Calculated properties

crystal & symmetry & functional & result \\
\hline
Al2C4Nb3W3 & P3m1 & SevenNet-l3i5 (machine-learned potential) & cell volume (12 atoms) 158.0 Å³ \\
HfTiGe2O8 & C2/m & MACE-MPA-0 (machine-learned potential) & unit-cell volume 256.5 Å³; number of formula units Z 2 \\
LaRhSi3 & I4mm & r2SCAN & unit cell volume 180.1 Å³; number of formula units Z 2 \\
Rh7Al3 & C2/m & r2SCAN & cell volume V 272.2 Å³; number of formula units Z 2 \\
Ba2OS & P4/nmm & rev-vdW-DF2 & unit-cell volume (Z = 2) 222.9 Å³ \\
BiNZr2 & P63/mmc & r2SCAN & unit cell volume (8 atoms) 145.7 Å³ \\
Cd2PbSe4Zn & P1 & PBEsol & conventional cell volume 431.7 Å³; number of atoms in the cell 16 \\
Pd13Tl3 & Im-3m & r2SCAN & unit cell volume 515.8 Å³; number of atoms in the cell 32; volume per atom 16.12 Å³ \\
Ge3Sn & P3m1 & vdW-DF-cx & unit cell volume 106.8 Å³; number of atoms in the cell 4 \\
Rb2S4SeTe & P1 & PBEsol & unit cell volume 243.2 Å³; number of formula units Z 1 \\
NbNiPtRu & Pmmm & r2SCAN & unit cell volume 56.40 Å³; number of atoms in the cell 4; volume per atom 14.10 Å³ \\
HfZr4Zn3 & P4/mmm & PET-OMat-S (machine-learned potential) & unit-cell volume (Z = 1) 158.1 Å³; volume per atom 19.76 Å³ \\